Calculated properties

Task: estimate the DFT-PBEsol result for tetragonal ordered InP0.75As0.25 (space group P-4m2, No. 115).
Answer: lowest Γ-point phonon frequency excluding acoustic modes (imaginary reported as negative) 51.62 cm⁻¹, average lattice thermal conductivity at 300 K 32.62 W/mK, 300 K lattice thermal conductivity (LTC) transverse to the c axis 35.58 W/mK, κL along the c axis at 300 K 26.72 W/mK and direction-averaged lattice contribution to the thermal conductivity at 300 K with every element isotopically pure 32.74 W/mK

Q: What does DFT-PBEsol give for NiAs-type scandium monotelluride (uniaxially strained by +2.4% along [0001])?
A: The lowest Γ-point phonon frequency excluding acoustic modes (imaginary reported as negative) is 116.6 cm⁻¹, the phonon-limited in-plane resistivity ρab at 300 K is 55.23 μΩ-cm, the c-axis ρe-ph at 300 K is 40.63 μΩ-cm, the dimensionless electron–phonon coupling λel-ph is 0.400 and the electronic MFP λe (T = 300 K) is 3.712 nm.

Q: What does PW91 give for tetragonal RuCuAl2 (space group P4/mmm, No. 123)?
A: The lowest Γ-point phonon frequency excluding acoustic modes (imaginary reported as negative) is 131.5 cm⁻¹.

Task: estimate the DFT-PBEsol result for tetragonal BaCu2S2 (space group I4/mmm, No. 139).
Answer: lowest Γ-point phonon frequency excluding acoustic modes (imaginary reported as negative) 77.70 cm⁻¹

Q: What does DFT-PBEsol give for rhombohedral Ga2ScInN4 (space group R-3m, No. 166)?
A: The lowest Γ-point phonon frequency excluding acoustic modes (imaginary reported as negative) is 100.3 cm⁻¹, the average lattice thermal conductivity at 300 K is 5.545 W/mK, the 300 K lattice thermal conductivity (LTC) transverse to the c axis is 6.063 W/mK, the κL along the c axis at 300 K is 4.511 W/mK and the direction-averaged lattice contribution to the thermal conductivity at 300 K with every element isotopically pure is 5.563 W/mK.

Q: What does DFT-PBE give for cubic TiW (space group Pm-3m, No. 221) (biaxial ε∥ = -1%, (001) plane)?
A: The lowest Γ-point phonon frequency excluding acoustic modes (imaginary reported as negative) is 240.0 cm⁻¹.

Task: estimate the DFT (LDA) result for tetragonal NiCoSi2 (space group P4/mmm, No. 123).
Answer: lowest Γ-point phonon frequency excluding acoustic modes (imaginary reported as negative) 119.5 cm⁻¹

Task: estimate the MACE-MPA-0 (machine-learned potential) result for trigonal MoNbSi (space group P3m1, No. 156).
Answer: lowest Γ-point phonon frequency excluding acoustic modes (imaginary reported as negative) 89.23 cm⁻¹

Q: What does DFT (LDA) give for TiVSi2 (space group P4/mmm)?
A: The lowest Γ-point phonon frequency excluding acoustic modes (imaginary reported as negative) is 115.2 cm⁻¹.

Task: estimate the DFT-PBEsol result for orthorhombic ordered Si0.5Ge0.5 (space group Pmma, No. 51) (-3% biaxial (010) strain at constant perpendicular cell length).
Answer: lowest Γ-point phonon frequency excluding acoustic modes (imaginary reported as negative) 79.29 cm⁻¹

Q: What does EAM (force field) give for TaNi2 (space group I4/mmm) (+2.25% biaxial strain in the (100) plane, other dimensions held)?
A: The lowest Γ-point phonon frequency excluding acoustic modes (imaginary reported as negative) is 160.9 cm⁻¹.

Task: estimate the PET-OMat-S (machine-learned potential) result for trigonal CrHf4NbN6 (space group P-3m1, No. 164).
Answer: lowest Γ-point phonon frequency excluding acoustic modes (imaginary reported as negative) 69.19 cm⁻¹

Task: estimate the PET-MAD-S 1.6 (machine-learned potential) result for rhombohedral ordered Mg0.5Zn0.5O (space group R3m, No. 160) (biaxial ε∥ = -0.75%, (0001) plane).
Answer: lowest Γ-point phonon frequency excluding acoustic modes (imaginary reported as negative) 117.9 cm⁻¹

Task: estimate the DFT-PBEsol result for tetragonal AlBP2 (space group P-4m2, No. 115) (P = 15 GPa).
Answer: lowest Γ-point phonon frequency excluding acoustic modes (imaginary reported as negative) 134.5 cm⁻¹

Task: estimate the DFT-PBEsol result for orthorhombic TiSiO4 (titanium orthosilicate) (space group Cmmm, No. 65) (remark: doubtful).
Answer: lowest Γ-point phonon frequency excluding acoustic modes (imaginary reported as negative) 93.71 cm⁻¹

Q: What does EAM (force field) give for L10 AuCu?
A: The lowest Γ-point phonon frequency excluding acoustic modes (imaginary reported as negative) is 138.5 cm⁻¹.

Q: What does PET-OMat-S (machine-learned potential) give for B2 MgAu (space group Pm-3m) (-1.6% uniaxial strain along [001])?
A: The lowest Γ-point phonon frequency excluding acoustic modes (imaginary reported as negative) is 188.4 cm⁻¹.

Q: What does DFT (r2SCAN) give for tetragonal WTaAl2 (space group P4/mmm, No. 123) (in the TiTaAl2 lattice)?
A: The lowest Γ-point phonon frequency excluding acoustic modes (imaginary reported as negative) is 81.22 cm⁻¹.

Task: estimate the PET-OMAD-S (machine-learned potential) result for tetragonal LiAgSb2 (space group P4/nmm, No. 129).
Answer: lowest Γ-point phonon frequency excluding acoustic modes (imaginary reported as negative) -39.38 cm⁻¹

Q: What does DFT (LDA) give for Heusler HfPd2Al (P = 4 GPa)?
A: The lowest Γ-point phonon frequency excluding acoustic modes (imaginary reported as negative) is 89.25 cm⁻¹.

Q: What does DFT-PBEsol give for TaWMoRh (space group F-43m)?
A: The lowest Γ-point phonon frequency excluding acoustic modes (imaginary reported as negative) is 112.2 cm⁻¹.

Q: What does SevenNet-l3i5 (machine-learned potential) give for hcp rhenium?
A: The lowest Γ-point phonon frequency excluding acoustic modes (imaginary reported as negative) is 79.71 cm⁻¹.

Task: estimate the DFT-PBEsol result for rhombohedral Sr2PBr (space group R-3m, No. 166).
Answer: lowest Γ-point phonon frequency excluding acoustic modes (imaginary reported as negative) 70.68 cm⁻¹, ε∞ (isotropic average) 5.697, average lattice thermal conductivity at 300 K 1.907 W/mK, 300 K lattice thermal conductivity (LTC) transverse to the c axis 2.218 W/mK, κL along the c axis at 300 K 1.286 W/mK and direction-averaged lattice contribution to the thermal conductivity at 300 K with every element isotopically pure 1.919 W/mK

Task: estimate the DFT-PBEsol result for rhombohedral NaP3 (space group R-3m, No. 166).
Answer: lowest Γ-point phonon frequency excluding acoustic modes (imaginary reported as negative) 55.37 cm⁻¹